1. Ag2RuNbO6 [R-3]: r²SCAN cell volume (hexagonal axes, Z = 3) 349.2 Å³, volume per atom 11.64 Å³
2. Al3B8 [Cmmm, No. 65]: r²SCAN volume of the conventional unit cell (22 atoms) 197.6 Å³